First-principles data

According to DFT-r2SCAN, Li7Pd5 (C2/m) has a volume of the unit cell of 336.2 Å³ and a number of atoms in the cell of 24. According to DFT-r2SCAN, tetragonal OSc2Y2 (P4/mmm) has a volume of the unit cell (5 atoms) of 109.3 Å³. According to DFT-PBE, rhombohedral tin dioxide (R32) has a volume of the unit cell (hexagonal axes) of 728.6 Å³ and a number of atoms in the cell of 27. According to DFT-PBE, Li2Pt (P6/mmm) has a volume of the unit cell (Z = 1) of 40.86 Å³. At the AM05 level, trigonal MoTaW (P3m1) shows a volume of the unit cell (Z = 1) of 48.14 Å³ and a volume per atom of 16.05 Å³. According to r2SCAN+rVV10, trigonal AgLi3Pb2Te4 (P-3m1) has a volume of the unit cell (Z = 2) of 555.2 Å³. At the DFT-PBEsol level, Mg4PbGe (P4/mmm) shows a volume of the unit cell (6 atoms) of 143.3 Å³. At the DFT-PBEsol level, orthorhombic Na2PtS2 (Immm) shows a volume of the unit cell (10 atoms) of 197.4 Å³. According to DFT-PBEsol, beta-antimony tetroxide has a volume of the unit cell (24 atoms) of 304.9 Å³. At the DFT-r2SCAN level, cubic AuHf6Sn (Pm-3) shows a volume of the unit cell of 166.4 Å³ and a number of formula units Z of 1. According to DFT-PBEsol, Zr3Ir2RhAl3 (P-62m) has a volume of the unit cell (Z = 1) of 152.8 Å³. According to DFT-r2SCAN, CaPd2Ga3 (P6/mmm) has a volume of the unit cell (Z = 3) of 320.9 Å³. At the DFT (LDA) level, tetragonal MgSn8 (I4/mmm) shows a volume of the unit cell of 455.2 Å³ and a number of atoms in the cell of 18. According to EAM (force field), tetragonal Co3Fe2Pd3 (P-4m2) has a volume of the unit cell (Z = 1) of 102.6 Å³ and a volume per atom of 12.82 Å³. According to HISS, tetragonal NbNiTi2 (P4/mmm) (remark: doubtful: it relaxed to a cell whose proportions differ from the given one's by over 8%) has a volume of the unit cell of 61.36 Å³, a number of formula units Z of 1 and a volume per atom of 15.34 Å³. According to PET-OMat-S+D3(BJ) (machine-learned potential), Sb4S4BrI3 (Pm) has a volume of the unit cell of 338.8 Å³, a number of formula units Z of 1 and a volume per atom of 28.23 Å³. According to r2SCAN+rVV10, rhombohedral AlInO3 (R3m) has a volume of the unit cell (hexagonal axes, 15 atoms) of 162.4 Å³. At the MACE-MPA-0 (machine-learned potential) level, hexagonal BaGa4Mg (P6/mmm) shows a volume of the unit cell (6 atoms) of 139.9 Å³ and a volume per atom of 23.31 Å³. According to PET-OMat-S (machine-learned potential), trigonal As2BaCaLi2 (P-3m1) has a volume of the unit cell (6 atoms) of 143.7 Å³. At the r2SCAN+rVV10 level, rhombohedral Bi2SrTe4 (R-3m) shows a volume of the unit cell (hexagonal axes) of 751.2 Å³ and a number of atoms in the cell of 21. At the DFT-PBEsol level, triclinic BC3Co2La2 (P1) shows a volume of the unit cell (8 atoms) of 107.7 Å³. According to DFT-PBEsol, rhombohedral Br6NaRh (R-3) has a volume of the unit cell (hexagonal axes) of 633.7 Å³ and a number of formula units Z of 3. According to SG4, cubic LiLuPdSn (F-43m) has a volume of the unit cell (16 atoms) of 284.7 Å³. At the PET-OMat-S (machine-learned potential) level, tetragonal copper aluminum disulfide (P-4m2) shows a volume of the unit cell (Z = 1) of 74.66 Å³.